Calculated properties

Compound & Symmetry & Case & Functional & Remark & Result \\
\hline
tetragonal Sc$_4$ZrCo & P4/mmm & - & r²SCAN & - & magnetic polarization J 0.093 T; DOS spin polarization at E$_F$ 28 % \\
monoclinic NaLa$_2$WO$_6$ & P2$_1$/c & - & r²SCAN+U & - & m$_h$* along b 32 m₀; hole effective mass at 5 degrees from the direction perpendicular to the bc plane 33 m₀ \\
orthorhombic Pd$_8$SnGe$_2$ & Immm & - & r²SCAN & - & mean Pd Bader volume 16.3 Å³; mean Sn Bader volume 15.2 Å³; mean Ge Bader volume 13.2 Å³ \\
WSeTe/PdSe$_2$ bilayer & - & - & r²SCAN+rVV10 with HSE06 band edges & this method failed a lab check: barrier for holes & valence-band offset (PdSe$_2$ minus WSeTe) -1.177 eV \\
monoclinic K$_2$CeDySe$_4$ & P2/m & - & r²SCAN+rVV10 & - & Ce local moment (Dy 4f moments not included) 1.01 μB \\
tetragonal Ag$_6$GeO$_4$(SO$_4$) & I4$_1$/amd & Sc-on-Ge substitution & the study of a defect (r²SCAN, against HSE06's band edges) & - & defect formation energy for a midgap Fermi level, minimized over the allowed atomic chemical potentials 2.18 eV; ΔH$_f$ of the defect at E$_F$ = E$_{VBM}$ + E$_g$/2 on its energetically preferred site, in its most favorable growth limit 2.18 eV \\
tetragonal K$_4$Mn$_3$F$_{12}$ & I4$_1$/amd & - & r²SCAN+U & has imaginary modes; without LO-TO splitting & top zone-centre optical mode 613 1/cm \\
trigonal Sn$_2$As$_2$Se$_5$ & P$\bar{3}$m1 & S-on-Se substitution (next to 3 As), on 1 of 20 sublattice sites & v2-sregTM & doubtful: the cells may differ in a second way, such as a distortion that only some of them made, so their differences needn't come from the stated change & calculated widest band gap in the vicinity of the Fermi level 0.215 eV \\
trigonal SrYSnSb$_3$ & P$\bar{3}$m1 & - & r²SCAN & - & volumetric mass density 5.65 g/cm3; energy relative to competing phases 30 meV/atom; cohesive energy per atom 3.65 eV/atom; N(E$_F$) 0.21 per eV per atom \\
hexagonal VSe$_2$ & P$\bar{6}$m2 & - & HSE & - & calculated E$_{gap}$ 0.63 eV \\
monoclinic BeHg$_5$Te$_6$ & Cm & - & SevenNet-l3i5+D3(BJ) (machine-learned potential) & without LO-TO splitting & top zone-centre optical mode 334 1/cm \\
trigonal TaTiMoS$_6$ & P3m1 & - & r²SCAN+D3(BJ) & - & formation enthalpy -1.24 eV/atom \\
orthorhombic NaAuO$_2$ & Cmcm & uniaxial strain ε = +3% along [010] & PET-OMat-S (machine-learned potential) & - & E$_{strained}$ − E$_{unstrained}$ 3.542 meV/atom; σ (uniaxial, tension positive) 2.404 GPa \\
trigonal SrCa$_2$F$_6$ & P$\bar{3}$1m & biaxial ε$_∥$ = +1.6%, (0001) plane & r²SCAN & without LO-TO splitting & top zone-centre optical mode 388 1/cm \\
NiTeF6 & R-3 & - & r²SCAN+U & - & convex hull distance ΔE$_{hull}$ 108 meV/atom; volumetric mass density 4.46 g/cm3; formation energy E$_f$ calculated with spin–orbit coupling (SOC) -2.151 eV/atom \\
hexagonal BaLaPd$_8$B$_2$ & P6/mmm & - & r²SCAN & - & small-sphere absorption in water over the 400–700 nm range 16 μm²/μm³; small-sphere absorption in water over the 700–1350 nm range 6.5 μm²/μm³ \\